We ran r²SCAN + spin-orbit coupling on electrons in CaIn2P2 (P63/mmc) (remark: The undoped crystal's own electrons and holes change the coefficient by 10 μV/K or more up to 10¹⁸ per cm³ at 900 K, and the second set's often at heavier doping and lower temperature too. Those values hang on the gap, and on giving electrons and holes the same relaxation time. r2SCAN usually makes a gap too narrow) and found that its maximum PF/τ at 300 K with a Seebeck coefficient of at least 100 μV/K in magnitude is 6.4 ×10¹⁰ W/(m K² s) and its maximum PF/τ at 600 K with a Seebeck coefficient of at least 100 μV/K in magnitude is 49 ×10¹⁰ W/(m K² s).

When hexagonal K₃Sb(0001) on top of hexagonal Al₅C₃N(0001) is calculated with r²SCAN+rVV10 with HSE06 band edges, the valence band offset ΔE_v (positive if lower in Al₅C₃N) is 2.09 eV and the conduction band offset ΔE_c (positive if lower in Al₅C₃N) is 0.660 eV.